DFT results

## Hf$_3$N$_4$Ti in Pmm2, No. 25
r2SCAN+rVV10 results
volume of the unit cell (8 atoms): 88.12 Å³

## cubic CdF$_2$
PBEsol results
volume of the unit cell (12 atoms): 156.9 Å³

## MoRu$_3$Si$_2$ in P4/mmm, No. 123
PBEsol results
volume of the unit cell: 77.75 Å³
number of atoms in the cell: 6

## Mg3ZnO4 in R-3m
PBEsol results
volume of the unit cell (hexagonal axes): 226.8 Å³
number of formula units Z: 3

## SrHfF6 in P21/c
r2SCAN results
volume of the unit cell: 512.3 Å³
number of atoms in the cell: 32
volume per atom: 16.01 Å³

## BiSbTe$_4$ in C2/m, No. 12
PBEsol results
volume of the unit cell (12 atoms): 375.8 Å³

## Sr3Lu2O5Te in P4/mmm
r2SCAN results
volume of the unit cell (Z = 1): 208.6 Å³

## CaGa$_2$O$_4$ in P2$_1$/m, No. 11
r2SCAN results
volume of the unit cell (Z = 2): 164.5 Å³

## Nb$_2$Te in P4/nmm, No. 129
rVV10 results
volume of the unit cell (Z = 2): 134.5 Å³
volume per atom: 22.41 Å³

## orthorhombic LaScO3 in Pnma
r2SCAN results
volume of the unit cell: 266.5 Å³
number of formula units Z: 4
volume per atom: 13.32 Å³

## AuLiS in Fddd, No. 70
r2SCAN results
volume of the unit cell (Z = 16): 914.9 Å³
volume per atom: 19.06 Å³

## HfMg$_4$O$_8$Zr in C2/m, No. 12
SevenNet-l3i5 (machine-learned potential) results
volume of the unit cell: 339.8 Å³
number of formula units Z: 2

## half-Heusler RhSbTi
r2SCAN results
volume of the unit cell (Z = 4): 227.5 Å³

## Ag$_2$La$_3$Mg in P4/mmm, No. 123
r2SCAN results
volume of the unit cell (Z = 1): 173.9 Å³

## GaAl3N4 in P63mc
rev-vdW-DF2 results
volume of the unit cell: 173.1 Å³
number of atoms in the cell: 16

## Te$_3$Y in Cmcm, No. 63
rVV10 results
volume of the unit cell (16 atoms): 502.1 Å³

## ZrPd2P2 in P-3m1
SevenNet-0 (machine-learned potential) results
volume of the unit cell (Z = 1): 84.26 Å³
volume per atom: 16.85 Å³

## F$_6$Na$_2$Pd in P321, No. 150
r2SCAN results
volume of the unit cell (27 atoms): 377.5 Å³
volume per atom: 13.98 Å³

## Cd$_3$HgSe$_2$Te$_2$ in P3m1, No. 156
vdW-DF2 results
volume of the unit cell: 289.6 Å³
number of formula units Z: 1
volume per atom: 36.19 Å³

## wurtzite InP in P6$_3$mc, No. 186
Vashishta (force field) results
volume of the unit cell: 103.4 Å³
number of atoms in the cell: 4
volume per atom: 25.84 Å³

## Al2Si2O7 in Fd-3m
LDA results
volume of the unit cell: 722.8 Å³
number of atoms in the cell: 88

## BaCs$_2$S$_4$Zr in P$\bar{3}$m1, No. 164
PBE results
volume of the unit cell (8 atoms): 251.3 Å³
volume per atom: 31.41 Å³

## Cd$_2$S$_5$Zn$_3$ in R3m, No. 160
PBEsol results
volume of the unit cell (hexagonal axes): 640.7 Å³
number of atoms in the cell: 30
volume per atom: 21.36 Å³

## Cd$_5$Hg$_2$S$_7$ in R3m, No. 160
PBEsol results
volume of the unit cell (hexagonal axes, Z = 3): 1051 Å³

## B$_2$Rh$_5$Sc$_3$ in P4/mbm, No. 127
PBE results
volume of the unit cell (Z = 2): 280.4 Å³

## Co3PtSi8 in Pm-3m
r2SCAN-L results
volume of the unit cell (Z = 1): 161.0 Å³

## Fe$_3$Ta in Pm$\bar{3}$m, No. 221
MS-B86bl results
volume of the unit cell: 48.69 Å³
number of atoms in the cell: 4
volume per atom: 12.17 Å³

## NaLi4ReO6 in C2
PBEsol results
volume of the unit cell (Z = 2): 224.0 Å³

## γ-I$_4$Pt
r2SCAN+rVV10 results
volume of the unit cell: 1432 Å³
number of atoms in the cell: 40

## Zr3GaO in Cmcm
r2SCAN results
volume of the unit cell: 339.0 Å³
number of atoms in the cell: 20

## GaP in R$\bar{3}$m, No. 166
GFN1-xTB (tight binding) results
volume of the unit cell (hexagonal axes): 282.6 Å³
number of formula units Z: 6

## Ag$_{12}$S$_2$Te$_5$ in P$\bar{3}$m1, No. 164
PBE results
volume of the unit cell: 443.7 Å³
number of atoms in the cell: 19